DFT results

Task: estimate the LDA result for monoclinic Mg₃Al₄ (space group C2/m, no. 12).
Answer: volume of the conventional unit cell 253.5 Å³ and number of atoms in the cell 14

Task: estimate the r²SCAN result for trigonal Pm₂Y₂O₅Se (space group P-3m1, no. 164).
Answer: unit cell volume (10 atoms) 161.1 Å³

Task: estimate the HSE06 result for orthorhombic LaAgSi (space group Cmcm, no. 63).
Answer: conventional cell volume (Z = 4) 283.4 Å³

Task: estimate the rSCAN result for tetragonal Ba₂SnGeO₆ (space group P4/mmm, no. 123).
Answer: unit cell volume 130.6 Å³ and number of atoms in the cell 10

Q: What does r2SCAN+rVV10 give for orthorhombic ZrSiSe₄ (space group Cmc2₁, no. 36)?
A: The conventional cell volume is 573.4 Å³, the number of atoms in the cell is 24 and the volume per atom is 23.89 Å³.

Task: estimate the r2SCAN+rVV10 result for rhombohedral In₂SeS₂ (space group R-3m, no. 166).
Answer: unit cell volume (hexagonal axes, Z = 3) 350.1 Å³

Q: What does PBEsol give for trigonal Mg₂Cd₂Se₃Te (space group P3m1, no. 156)?
A: The unit cell volume is 230.5 Å³ and the number of formula units Z is 1.

Task: estimate the LDA result for cubic ZrNi₂Sn (space group Fm-3m, no. 225).
Answer: unit cell volume (Z = 4) 236.2 Å³

Task: estimate the LDA result for trigonal HfPtS₃Te (space group P3m1, no. 156).
Answer: unit cell volume (Z = 1) 127.7 Å³

Q: What does r²SCAN give for tetragonal Cd₂HgTe₃ (space group I4/mmm, no. 139)?
A: The volume of the unit cell (12 atoms) is 339.5 Å³ and the volume per atom is 28.29 Å³.

Task: estimate the SG4 result for hexagonal BaPd₂Cu₃ (space group P6/mmm, no. 191).
Answer: unit cell volume 102.8 Å³ and number of atoms in the cell 6

Q: What does r²SCAN give for tetragonal TaNb₂WRu₂ (space group P4mm, no. 99)?
A: The unit-cell volume is 96.94 Å³ and the number of formula units Z is 1.